CaSnZn2O4 [Pmm2] | DFT-r2SCAN | unit cell volume (8 atoms) 128.3 Å³